DFT results

DFT (r2SCAN) run on InMnAs in No. 129 finished: magnetisation μ0M in r2SCAN = 0.00 T
DFT (r2SCAN) run on Al2NiMn in No. 123 finished: magnetisation μ0M in r2SCAN = 0.65 T